{"formula": "Re3Pt12Cu", "sg": "P4/mmm", "xc": "HSE", "unit cell volume (16 atoms) [Å³]": 236.4}
{"formula": "CaO2", "sg": "I4/mmm", "xc": "MACE-MPA-0 (machine-learned potential)", "cell volume V [Å³]": 76.90, "number of atoms in the cell": 6}
{"formula": "half-Heusler HoPdSb", "xc": "r2SCANh", "unit cell volume (12 atoms) [Å³]": 277.6}
{"formula": "trigonal IrRbS2", "sg": "#164", "xc": "HISS", "cell volume [Å³]": 84.29, "number of atoms in the cell": 4, "volume per atom [Å³]": 21.07}
{"formula": "orthorhombic P", "sg": "#74", "xc": "GGA-PBE", "volume of the unit cell (4 atoms) [Å³]": 64.04, "volume per atom [Å³]": 16.01}
{"formula": "hexagonal Bi2PdSn6", "sg": "#189", "xc": "r2SCAN+rVV10", "cell volume V (9 atoms) [Å³]": 243.6}
{"formula": "tetragonal CuGaHg2S4", "sg": "#82", "xc": "DFT-LDA", "volume of the conventional unit cell [Å³]": 336.4, "number of atoms in the cell": 16}
{"formula": "L12 Pt3Zn", "sg": "Pm-3m", "xc": "GGA-PBE", "volume of the unit cell (4 atoms) [Å³]": 60.61}
{"formula": "orthorhombic Ni3O8V2", "sg": "#64", "xc": "LAK", "unit cell volume [Å³]": 568.4, "number of atoms in the cell": 52}
{"formula": "tetragonal FeMnTiV", "sg": "#99", "xc": "SevenNet-0 (machine-learned potential)", "cell volume [Å³]": 49.00, "number of formula units Z": 1}
{"formula": "tetragonal Fe2MoPt", "sg": "#119", "xc": "DFT-LDA", "volume of the conventional unit cell [Å³]": 99.65, "number of atoms in the cell": 8}
{"formula": "triclinic HfS12Sn2Ti2Zr", "sg": "#1", "xc": "r2SCAN+D3(BJ)", "conventional cell volume [Å³]": 391.4, "number of formula units Z": 1}
{"formula": "tetragonal AuF5Rb2", "sg": "#123", "xc": "r²SCAN", "cell volume (Z = 1) [Å³]": 164.1}
{"formula": "trigonal Ag2PbS5Sn", "sg": "#156", "xc": "rev-vdW-DF2", "unit cell volume (Z = 1) [Å³]": 189.5}
{"formula": "triclinic C32H26N2O12", "sg": "#2", "xc": "r2SCAN+rVV10", "unit cell volume (Z = 1) [Å³]": 648.7}
{"formula": "tetragonal CsRbSe", "sg": "#87", "xc": "r2SCAN+rVV10", "unit cell volume (24 atoms) [Å³]": 1044}